{"compound": "TaRu2P", "space_group": "#63", "method": "DFT-r2SCAN", "unscreened plasma energy of free electrons [eV]": 2.94, "least unscreened plasma energy over polarisations [eV]": 2.32, "sunlight absorbed by an opaque piece [%]": 41, "daylight through a 10 nm film [%]": 16, "width of hyperbolic range [eV]": 0.00, "mean interband ε2 from 800 to 2500 nm": 42}
{"compound": "ZrPd6Si4", "space_group": "P-6m2", "method": "DFT-r2SCAN", "unscreened plasma energy of free electrons [eV]": 2.93, "least unscreened plasma energy over polarisations [eV]": 2.62, "lowest plasmon [eV]": 18.20, "sunlight absorbed by an opaque piece [%]": 48, "daylight through a 10 nm film [%]": 25, "width of hyperbolic range [eV]": 0.00}
{"compound": "YRh5Si2", "space_group": "#71", "method": "DFT-r2SCAN", "unscreened plasma energy of free electrons [eV]": 4.28, "least unscreened plasma energy over polarisations [eV]": 3.70, "lowest plasmon [eV]": 18.74, "plasmonic quality −ε1/ε2 at 633 nm": 0.24, "sunlight absorbed by an opaque piece [%]": 37, "daylight through a 10 nm film [%]": 24}
{"compound": "VFeIrAl", "space_group": "#216", "method": "DFT-r2SCAN", "unscreened plasma energy of free electrons [eV]": 2.65, "lowest plasmon [eV]": 20.26, "sunlight absorbed by an opaque piece [%]": 43, "daylight through a 10 nm film [%]": 18, "mean interband ε2 from 800 to 2500 nm": 38}
{"compound": "Sc2WSi2", "space_group": "P4/mbm", "method": "DFT-r2SCAN", "unscreened plasma energy of free electrons [eV]": 3.08, "least unscreened plasma energy over polarisations [eV]": 3.03, "lowest plasmon [eV]": 18.05, "sunlight absorbed by an opaque piece [%]": 49, "daylight through a 10 nm film [%]": 25, "width of hyperbolic range [eV]": 0.00}
{"compound": "MgZr4Zn5", "space_group": "P4/mmm", "method": "DFT-r2SCAN", "unscreened plasma energy of free electrons [eV]": 2.66, "least unscreened plasma energy over polarisations [eV]": 1.79, "lowest plasmon [eV]": 15.04, "sunlight absorbed by an opaque piece [%]": 43, "daylight through a 10 nm film [%]": 20, "width of hyperbolic range [eV]": 0.00}
{"compound": "ScFe3Ge2", "space_group": "#191", "method": "DFT-r2SCAN", "unscreened plasma energy of free electrons [eV]": 1.62, "least unscreened plasma energy over polarisations [eV]": 1.44, "lowest plasmon [eV]": 17.46, "plasmonic quality −ε1/ε2 at 633 nm": 0.04, "sunlight absorbed by an opaque piece [%]": 44, "daylight through a 10 nm film [%]": 24}
{"compound": "NiCuAuZn", "space_group": "F-43m", "method": "DFT-r2SCAN", "unscreened plasma energy of free electrons [eV]": 7.28, "plasmonic quality −ε1/ε2 at 633 nm": 0.22, "sunlight absorbed by an opaque piece [%]": 31, "daylight through a 10 nm film [%]": 25, "mean interband ε2 from 800 to 2500 nm": 11}
{"compound": "Ba2Au4BiSb3", "space_group": "#115", "method": "r2SCAN+rVV10", "unscreened plasma energy of free electrons [eV]": 4.27, "least unscreened plasma energy over polarisations [eV]": 2.60, "lowest plasmon [eV]": 11.23, "sunlight absorbed by an opaque piece [%]": 46, "daylight through a 10 nm film [%]": 27, "width of hyperbolic range [eV]": 0.00}
{"compound": "Sr2Cu3Ga2", "space_group": "C2/m", "method": "DFT-r2SCAN", "unscreened plasma energy of free electrons [eV]": 3.96, "least unscreened plasma energy over polarisations [eV]": 2.38, "lowest plasmon [eV]": 11.51, "plasmonic quality −ε1/ε2 at 633 nm": 0.34, "sunlight absorbed by an opaque piece [%]": 40, "daylight through a 10 nm film [%]": 35}
{"compound": "ScPd7Si2", "space_group": "#139", "method": "DFT-r2SCAN", "unscreened plasma energy of free electrons [eV]": 4.04, "least unscreened plasma energy over polarisations [eV]": 3.82, "sunlight absorbed by an opaque piece [%]": 43, "daylight through a 10 nm film [%]": 18, "width of hyperbolic range [eV]": 0.00, "mean interband ε2 from 800 to 2500 nm": 28}
{"compound": "face-centered cubic praseodymium", "method": "DFT-r2SCAN", "unscreened plasma energy of free electrons [eV]": 4.99, "lowest plasmon [eV]": 6.64, "plasmonic quality −ε1/ε2 at 633 nm": 0.59, "sunlight absorbed by an opaque piece [%]": 32, "daylight through a 10 nm film [%]": 25, "mean interband ε2 from 800 to 2500 nm": 45}
{"compound": "YNiP", "space_group": "P63/mmc", "method": "DFT-r2SCAN", "unscreened plasma energy of free electrons [eV]": 3.92, "least unscreened plasma energy over polarisations [eV]": 2.90, "lowest plasmon [eV]": 16.99, "sunlight absorbed by an opaque piece [%]": 53, "daylight through a 10 nm film [%]": 43, "width of hyperbolic range [eV]": 0.00}
{"compound": "Sr3Ag4Si2", "space_group": "#12", "method": "DFT-r2SCAN", "unscreened plasma energy of free electrons [eV]": 2.92, "least unscreened plasma energy over polarisations [eV]": 0.70, "lowest plasmon [eV]": 8.90, "plasmonic quality −ε1/ε2 at 633 nm": 0.48, "sunlight absorbed by an opaque piece [%]": 41, "daylight through a 10 nm film [%]": 35}
{"compound": "MnPd4Pt4", "space_group": "I4/mmm", "method": "DFT-r2SCAN", "unscreened plasma energy of free electrons [eV]": 5.59, "least unscreened plasma energy over polarisations [eV]": 5.51, "plasmonic quality −ε1/ε2 at 633 nm": 0.56, "sunlight absorbed by an opaque piece [%]": 29, "daylight through a 10 nm film [%]": 20, "width of hyperbolic range [eV]": 0.00}
{"compound": "ScZr2Ga2", "space_group": "#127", "method": "DFT-r2SCAN", "unscreened plasma energy of free electrons [eV]": 2.59, "lowest plasmon [eV]": 15.57, "plasmonic quality −ε1/ε2 at 633 nm": 0.21, "sunlight absorbed by an opaque piece [%]": 46, "daylight through a 10 nm film [%]": 37, "width of hyperbolic range [eV]": 0.00}
{"compound": "Pd8Au2Ge", "space_group": "#12", "method": "DFT-r2SCAN", "unscreened plasma energy of free electrons [eV]": 3.41, "least unscreened plasma energy over polarisations [eV]": 2.58, "plasmonic quality −ε1/ε2 at 633 nm": 0.52, "sunlight absorbed by an opaque piece [%]": 33, "daylight through a 10 nm film [%]": 25, "width of hyperbolic range [eV]": 0.00}
{"compound": "Sc3Au2Ga4", "space_group": "#12", "method": "DFT-r2SCAN", "unscreened plasma energy of free electrons [eV]": 3.18, "least unscreened plasma energy over polarisations [eV]": 2.63, "lowest plasmon [eV]": 13.42, "sunlight absorbed by an opaque piece [%]": 44, "daylight through a 10 nm film [%]": 24, "width of hyperbolic range [eV]": 0.00}
{"compound": "Ca2Rh3PdGa4", "space_group": "#115", "method": "DFT-r2SCAN", "unscreened plasma energy of free electrons [eV]": 4.10, "least unscreened plasma energy over polarisations [eV]": 3.30, "lowest plasmon [eV]": 13.28, "plasmonic quality −ε1/ε2 at 633 nm": 0.60, "sunlight absorbed by an opaque piece [%]": 34, "daylight through a 10 nm film [%]": 30}
{"compound": "Cu3Ge (tricopper germanide)", "space_group": "#44", "method": "DFT-r2SCAN", "unscreened plasma energy of free electrons [eV]": 7.44, "least unscreened plasma energy over polarisations [eV]": 7.27, "lowest plasmon [eV]": 15.21, "plasmonic quality −ε1/ε2 at 633 nm": 0.60, "sunlight absorbed by an opaque piece [%]": 28, "daylight through a 10 nm film [%]": 20}
{"compound": "V8Mn", "space_group": "I4/mmm", "method": "DFT-r2SCAN", "unscreened plasma energy of free electrons [eV]": 5.86, "least unscreened plasma energy over polarisations [eV]": 5.31, "lowest plasmon [eV]": 10.56, "sunlight absorbed by an opaque piece [%]": 37, "daylight through a 10 nm film [%]": 17, "width of hyperbolic range [eV]": 0.00}
{"compound": "Y3Au7Si4", "space_group": "#12", "method": "DFT-r2SCAN", "unscreened plasma energy of free electrons [eV]": 3.56, "least unscreened plasma energy over polarisations [eV]": 2.98, "lowest plasmon [eV]": 14.00, "sunlight absorbed by an opaque piece [%]": 44, "daylight through a 10 nm film [%]": 21, "width of hyperbolic range [eV]": 0.00}
{"compound": "TbAg2In", "space_group": "#225", "method": "DFT-r2SCAN", "unscreened plasma energy of free electrons [eV]": 4.87, "lowest plasmon [eV]": 11.78, "sunlight absorbed by an opaque piece [%]": 44, "daylight through a 10 nm film [%]": 24, "mean interband ε2 from 800 to 2500 nm": 20}
{"compound": "TiIr3Zn2", "space_group": "Cmmm", "method": "DFT-r2SCAN", "unscreened plasma energy of free electrons [eV]": 4.67, "least unscreened plasma energy over polarisations [eV]": 4.36, "lowest plasmon [eV]": 20.08, "sunlight absorbed by an opaque piece [%]": 47, "daylight through a 10 nm film [%]": 20, "width of hyperbolic range [eV]": 0.00}
{"compound": "LaYMg2Ag4", "space_group": "R-3m", "method": "DFT-r2SCAN", "unscreened plasma energy of free electrons [eV]": 4.59, "least unscreened plasma energy over polarisations [eV]": 3.89, "lowest plasmon [eV]": 10.79, "plasmonic quality −ε1/ε2 at 633 nm": 0.53, "sunlight absorbed by an opaque piece [%]": 37, "daylight through a 10 nm film [%]": 39}
{"compound": "Sr2Pd4CuSn3", "space_group": "#115", "method": "DFT-r2SCAN", "unscreened plasma energy of free electrons [eV]": 4.85, "least unscreened plasma energy over polarisations [eV]": 3.68, "lowest plasmon [eV]": 11.76, "plasmonic quality −ε1/ε2 at 633 nm": 0.95, "sunlight absorbed by an opaque piece [%]": 34, "daylight through a 10 nm film [%]": 46}
{"compound": "VNi3Pd2", "space_group": "#65", "method": "DFT-r2SCAN", "unscreened plasma energy of free electrons [eV]": 3.61, "least unscreened plasma energy over polarisations [eV]": 3.09, "plasmonic quality −ε1/ε2 at 633 nm": 0.47, "sunlight absorbed by an opaque piece [%]": 29, "daylight through a 10 nm film [%]": 11, "width of hyperbolic range [eV]": 0.00}
{"compound": "LiSrPdAs2", "space_group": "#119", "method": "DFT-r2SCAN", "unscreened plasma energy of free electrons [eV]": 4.03, "least unscreened plasma energy over polarisations [eV]": 3.97, "lowest plasmon [eV]": 14.61, "sunlight absorbed by an opaque piece [%]": 56, "daylight through a 10 nm film [%]": 38, "width of hyperbolic range [eV]": 0.00}
{"compound": "B2 AuZn", "space_group": "#221", "method": "DFT-r2SCAN", "unscreened plasma energy of free electrons [eV]": 9.66, "lowest plasmon [eV]": 11.63, "plasmonic quality −ε1/ε2 at 633 nm": 0.98, "sunlight absorbed by an opaque piece [%]": 18, "daylight through a 10 nm film [%]": 27, "mean interband ε2 from 800 to 2500 nm": 10}
{"compound": "Hf4AuAl3", "space_group": "#25", "method": "DFT-r2SCAN", "unscreened plasma energy of free electrons [eV]": 4.17, "least unscreened plasma energy over polarisations [eV]": 2.38, "lowest plasmon [eV]": 16.19, "sunlight absorbed by an opaque piece [%]": 46, "daylight through a 10 nm film [%]": 31, "width of hyperbolic range [eV]": 0.00}
{"compound": "Sc6RuPd5", "space_group": "Cmmm", "method": "DFT-r2SCAN", "unscreened plasma energy of free electrons [eV]": 5.32, "least unscreened plasma energy over polarisations [eV]": 5.14, "lowest plasmon [eV]": 11.07, "plasmonic quality −ε1/ε2 at 633 nm": 0.38, "sunlight absorbed by an opaque piece [%]": 39, "daylight through a 10 nm film [%]": 46}
{"compound": "PdAl4Ge", "space_group": "#141", "method": "DFT-r2SCAN", "unscreened plasma energy of free electrons [eV]": 3.97, "lowest plasmon [eV]": 16.04, "sunlight absorbed by an opaque piece [%]": 43, "daylight through a 10 nm film [%]": 11, "width of hyperbolic range [eV]": 0.00, "mean interband ε2 from 800 to 2500 nm": 17}